Calculations on Hg3BeS4 (space group Pmn2_1) with r²SCAN+rVV10 yield a conventional cell volume of 353.1 Å³ and a number of formula units Z of 2.

Calculations on Hg3AsSe4Br (space group P6_3mc) with r²SCAN+D4 yield a cell volume V (Z = 2) of 501.3 Å³.